First-principles data

Task: estimate the PBEsol+DMFT on the frontier bands at 600 K, paramagnetic result for RbCrCl₃ (I4/mcm) (kelvin: 600).
Answer: paramagnet's gap by DMFT on the frontier bands 2.3 eV, paramagnet's lasting local moment along one axis by DMFT on the frontier bands 4 μB and instantaneous local moment along one axis by DMFT on the frontier bands 3.99 μB

Task: estimate the r²SCAN+DMFT on the frontier bands at 600 K, paramagnetic result for Rb₂CrCl₄ (Cmce) (bands: r2scan, kelvin: 600).
Answer: paramagnet's gap by DMFT on the frontier bands 2.8 eV and paramagnet's lasting local moment along one axis by DMFT on the frontier bands 4 μB